KTlAl2As4S10 (P1)
functional: r2SCAN meta-GGA
unit cell volume: 463.1 Å³
number of atoms in the cell: 18

ordered In0.25Ga0.75P (R3m)
functional: DFT (PBE)
unit cell volume (hexagonal axes, 24 atoms): 533.5 Å³

BaSrHf2O6 (P4/mmm)
functional: DFT (PBE)
unit cell volume: 144.1 Å³
number of formula units Z: 1
volume per atom: 14.41 Å³

Rh2Pd3Bi4 (P21/m)
functional: r²SCAN+rVV10
unit cell volume: 369.4 Å³
number of formula units Z: 2
volume per atom: 20.52 Å³

cubic perovskite KCaF3
functional: DFT (PBEsol)
unit cell volume: 85.90 Å³
number of atoms in the cell: 5
volume per atom: 17.18 Å³

ScNiAl3 (Pnma)
functional: r2SCAN meta-GGA
unit cell volume (Z = 4): 322.8 Å³
volume per atom: 16.14 Å³

Fe3NbN4 (Pm-3m)
functional: r2SCAN meta-GGA
unit cell volume (Z = 1): 78.16 Å³

Sr4Cd (Pm-3m)
functional: MS2
unit cell volume (Z = 1): 265.7 Å³

Ag4Cu4Bi3Sb (P-43m)
functional: r2SCAN meta-GGA
unit cell volume (12 atoms): 247.2 Å³

CsMnOsO6 (P312)
functional: CHGNet 0.3.0 (machine-learned potential)
unit cell volume (9 atoms): 156.0 Å³

AgAuBr2Cl2 (P-1)
functional: r²SCAN+D3(BJ)
unit cell volume: 312.2 Å³
number of atoms in the cell: 12

TaSn2 (I4/mcm)
functional: TPSS
unit cell volume (12 atoms): 266.3 Å³

Ti2Mn3Ge (P63/mmc)
functional: r2SCAN meta-GGA
unit cell volume: 170.0 Å³
number of atoms in the cell: 12

HfZrSe4 (I-4m2)
functional: MACE-MPA-0 (machine-learned potential)
unit cell volume: 329.8 Å³
number of formula units Z: 2

Zn3SiGe2P6 (C2)
functional: DFT (PBEsol)
unit cell volume (Z = 2): 463.8 Å³

Li2EuBe2Ge2 (P63/mmc)
functional: r²SCAN+rVV10
unit cell volume (Z = 2): 231.3 Å³
volume per atom: 16.52 Å³

YbAlAsO (Pmc21)
functional: r2SCAN meta-GGA
unit cell volume: 157.6 Å³
number of atoms in the cell: 8

SrCaNb2O6 (Pmn21)
functional: SevenNet-0 (machine-learned potential)
unit cell volume: 262.5 Å³
number of formula units Z: 2
volume per atom: 13.12 Å³

NaAlW2O8 (C2/c)
functional: r2SCAN meta-GGA
unit cell volume (Z = 4): 671.0 Å³

HfZr2GeO8 (Pmmm)
functional: DFT (PBEsol)
unit cell volume (12 atoms): 142.9 Å³
volume per atom: 11.90 Å³

Y2Mg3P4 (P2/m)
functional: r2SCAN meta-GGA
unit cell volume: 382.9 Å³
number of atoms in the cell: 18

Rb3TaSe3Te (Cmc21)
functional: PET-OMat-S (machine-learned potential)
unit cell volume: 1277 Å³
number of atoms in the cell: 32
volume per atom: 39.91 Å³

YRh3C (Pm-3m)
functional: r2SCAN meta-GGA
unit cell volume: 71.50 Å³
number of atoms in the cell: 5

cubic spinel ZnIn2O4
functional: PET-MAD-S 1.6 (machine-learned potential)
unit cell volume (56 atoms): 709.6 Å³

NiCo(TeO3)2 (P3)
functional: r²SCAN+U
unit cell volume (Z = 1): 144.3 Å³

CaTi2O5 (P-1)
functional: r2SCAN meta-GGA
unit cell volume: 199.2 Å³
number of formula units Z: 2

ZrRuP2 (P63/mmc)
functional: r²SCAN+rVV10
unit cell volume (Z = 2): 130.6 Å³

TiWV2Ge2 (P4mm)
functional: DFT (PBEsol)
unit cell volume (Z = 1): 86.13 Å³

SnGe (Pmma)
functional: DFT (PBEsol)
unit cell volume: 115.5 Å³
number of formula units Z: 2

Ta3V3CrGa (R3)
functional: r2SCAN meta-GGA
unit cell volume (hexagonal axes, Z = 3): 360.0 Å³

cubic GeTe (Fm-3m)
functional: rVV10
unit cell volume: 226.0 Å³
number of formula units Z: 4

Nb3NiIr4 (I4/mmm)
functional: BEEF-vdW
unit cell volume: 246.4 Å³
number of formula units Z: 2